We ran r²SCAN+U+rVV10 on NiBr₂ (nickel bromide) (R3̄m) and found that its mean Bader basin volume (Ni) is 11.0 Å³ and its mean Bader basin volume (Br) is 30.0 Å³. We ran r²SCAN+rVV10 on Ba2RuRhSi2 (P-4m2) and found that its mean Bader basin volume (Ba) is 38.7 Å³, its mean Bader basin volume (Ru) is 20.4 Å³, its mean Bader basin volume (Rh) is 20.2 Å³ and its mean Bader basin volume (Si) is 24.5 Å³.